Calculated properties

| crystal | space group | case | method | remark | result |
|---|---|---|---|---|---|
| Cs2OsOCl5 | I4mm | - | r2SCAN+rVV10 | - | energy above hull 37 meV/atom; cohesive energy 3.70 eV/atom; density 4.28 g/cm³; formation energy with spin-orbit coupling -1.537 eV/atom |
| NiAsO4 | I41md | - | r2SCAN+U | - | site moments (Ni) 1.16 μB |
| MgCdHg2SeTe3 | Cm | - | r2SCAN-L | - | mean electron mass 0.05 m_e |
| BaFeSi3(100) | I4mm | 12.7 Å thick | HSE06 hybrid DFT | doubtful | work function 3.03 eV |
| BaTiS3 | Cmc21 | - | r2SCAN meta-GGA | - | nearest neighbours (Ti–S) 2.25 Å; nearest neighbours (Ba–S) 3.37 Å |
| NaTlMg2F6 | P4/mmm | - | r2SCAN meta-GGA | - | energy of formation -3.26 eV/atom |
| monoclinic CuF2 | - | - | r2SCAN and HSE06 | - | strongest infrared line 496 cm-1; strongest infrared line's intensity 236 km/mol; total infrared intensity 638 km/mol; highest polar longitudinal frequency 620 cm-1 |
| Cs2Rb2RuO4 | C2/m | - | r2SCAN meta-GGA | - | distance to the next valence band of its spin 0.00 eV |
| Ca2LaSbO6 | Pc | - | r2SCAN meta-GGA | - | bulk modulus 135 GPa |
| I-Cu2WS4 | - | - | r2SCAN+rVV10 | - | vibrational free energy (50 K) 41 meV/atom; vibrational free energy (100 K) 38 meV/atom; vibrational free energy (200 K) 21 meV/atom; vibrational free energy (298 K) -5 meV/atom; vibrational free energy (600 K) -127 meV/atom; vibrational free energy (1000 K) -346 meV/atom |
| CdAu2Ag6Zn3 | C2/m | - | r2SCAN+SOC | - | density of states within about 0.4 eV of the Fermi level 0.262 states/eV per atom |
| Sr8Mg2Ag | C2/m | - | r2SCAN meta-GGA | - | elastic constant (C44) 8.6 GPa; elastic constant (C55) 5.4 GPa; elastic constant (C66) 9.3 GPa; elastic constant (C15) -2.7 GPa; elastic constant (C25) 2.5 GPa; elastic constant (C35) -1.8 GPa |
| Y2MgNiO6 | R-3 | - | r2SCAN+U | - | mean electron mass 2.90 m_e |
| C16H14Ag4I5N | Pc | - | r2SCAN+rVV10 | - | mean Bader basin volume (Ag) 22.1 Å³; mean Bader basin volume (C) 10.7 Å³; mean Bader basin volume (N) 10.7 Å³; mean Bader basin volume (H) 6.3 Å³; mean Bader basin volume (I) 44.4 Å³ |
| Ti3Co2PtGe3 | R32 | - | HSEsol | - | volume 13.9 Å³/atom |
| RbFeS2 | C2/c | - | r2SCAN+rVV10 | - | hole mass (at 13° from c) 0.75 m_e; hole mass (along b) 1.4 m_e; hole mass (at 13° from the normal to the bc plane) 5.5 m_e |